DFT results

1. Ba4AsBr3 [Cmmm]: r2SCAN+rVV10 heat of formation -1.89 eV/atom
2. Au2SnTe3 [Cmc21]: r2SCAN+D3(BJ) (remark: doubtful: the cells may differ in a second way, such as a distortion that only some of them made, so their differences needn't come from the stated change) V/N 32.0 Å³ per atom
3. In4Mg2Y3 [#12]: r²SCAN Im ε_inter at ħω = 3 eV 16, Im ε_inter at ħω = 5 eV 5.7
4. Mo2W2V [#166]: r²SCAN heat of formation -0.09 eV/atom
5. Nb3MgSe6 [#182]: r²SCAN volume-normalized absorption cross section of a small nanosphere in water (400–700 nm) 8.3 μm²/μm³, volume-normalized absorption cross section of a small nanosphere in water (700–1350 nm) 0.48 μm²/μm³
6. GaZr3C [#63]: r²SCAN plasma frequency along the a axis 5.4 eV, plasma frequency along the b axis 2.5 eV, c-axis plasma frequency 2.7 eV
7. Si2N3H [#36]: r²SCAN bulk modulus B0 116 GPa
8. Ti4O [Cmce]: GGA-PBEsol calculated bandgap 0.00 eV
9. tetragonal Ni2BaP4: r²SCAN number of 5p electrons per barium atom in filled states 6.0, centroid of the occupied Ba 5p PDOS (EF = 0) -13.36 eV, number of 3d electrons per nickel atom in filled states 8.9, centroid of the occupied Ni 3d PDOS (EF = 0) -2.38 eV, number of 3p electrons per phosphorus atom in filled states 3.8, centroid of the occupied P 3p PDOS (EF = 0) -4.55 eV
10. BiCdZnNaKSb [#156]: r²SCAN V/N 30.0 Å³ per atom
11. AgCeFr2Br6 [#225]: r2SCAN+U net spin moment 0.10 Bohr magnetons per atom
12. AlIn7P8 [#216], Al vacancy: r2SCAN+rVV10 with HSE06 band edges (remark: further charges may be stable) (3-/1+) CTL above the VBM 1.09 eV, (3-/1+) CTL below the CBM 0.60 eV